N7 P4 Rb1 (space group #62) by r2SCAN → clamped-ion dielectric permittivity ε(∞) 3.92, ionic permittivity 4.24, optical index n 1.98, birefringence magnitude 0.019, reflectivity below the band gap 0.108, optical polarizability 16.9 Å³ per formula unit
lanthanum magnesium antimonide LaMg5Sb4 (space group #164) by r2SCAN+rVV10 → CIELAB lightness 68, CIELAB a* -2, CIELAB yellow-blue coordinate b* -5, C* 6
Ag5AlCl8 (space group I-4m2) by HSE06 → calculated VBM–CBM gap 3.2 eV
iron ruthenium silicide Fe5Ru4Si3 (space group #44), lattice parameters set to Fe5Co4Si3 values by r2SCAN → mean nearest-neighbour distance 2.379 Å, mean distance between the ruthenium site and the 8 closest atoms 2.422 Å
Ge1 O6 Si2 (space group #15), p-type conduction by r2SCAN with spin–orbit coupling → thermoelectric power (TEP) at room temperature with doping of 1e+18 per cubic centimetre 641 μV K⁻¹, thermoelectric power (TEP) at room temperature with doping of 1e+19 per cubic centimetre 443 μV K⁻¹, thermoelectric power (TEP) at room temperature with doping of 1e+20 per cubic centimetre 252 μV K⁻¹, thermoelectric power (TEP) at room temperature with doping of 1e+21 per cubic centimetre 104 μV K⁻¹
herbertsmithite (Cu3Zn(OH)6Cl2), for T = 300 K by r2SCAN → phonon thermal conductivity 5.6 W/m·K, κ_L (isotopically pure) 5.6 W/m·K, lattice thermal conductivity κ_L for 100 nm grains 3.9 W/m·K, lattice thermal diffusivity 2.2 mm²/s, C_V/V 2.48 MJ/(m³ K)
VPt6Ag (space group P4/mmm) by r2SCAN (remark: metallic, and in good metals electrons carry most of the heat) → Pugh's ratio B/G 2.85, longitudinal wave speed c_L 4.37 km/s, v_t 2.14 km/s, Debye sound velocity v_D 2.40 km/s, T_D 289 K, glass limit of κ_lat 0.79 W/m·K
Tl3CmCl6 (space group P21/c) by r2SCAN+rVV10 → size of the spin moment μ_S per curium atom with spin-orbit interaction included 6.50 Bohr magnetons, net spin magnetisation including spin-orbit coupling 6.83 μB per formula unit
Er3Rh3Ga8 (space group Immm) by r2SCAN → C11 185 GPa, C12 77.9 GPa, C13 70.2 GPa, C22 156 GPa, C23 81.0 GPa, C33 171 GPa
59.9SiO2–33.2BaO–7Al2O3 glass (mol%) by r2SCAN with HSE06's shift (remark: a learned potential made the glass) → calculated optical band gap (Tauc) 5.92 eV, optical constant n at 633 nm 1.614
NpBr3Cl (space group Pmma) by r2SCAN+rVV10 → E_above_hull 21 meV per atom, cohesive energy 3.86 eV/atom, crystal density 5.13 g/cc, energy of formation including the spin-orbit interaction -1.716 eV/atom
barium niobium tungsten oxide Ba4Nb2WO12 (space group #160) by r2SCAN (remark: signs depend on the cell's orientation) → electronic contribution to the electro-optic coefficient r22 -0.13 pm/V, electronic contribution to the electro-optic coefficient r33 0.71 pm/V, electronic contribution to the electro-optic coefficient r51 -0.05 pm/V, electronic contribution to the electro-optic coefficient r13 -0.05 pm/V